Simulation summary

1. SnZn₂O₄ in No. 121: PET-OMat-S (machine-learned potential) unit cell volume 211.1 Å³, number of formula units Z 2, volume per atom 15.08 Å³
2. La₂SrTe₂F₄ in No. 139: PBEsol unit cell volume (Z = 2) 368.4 Å³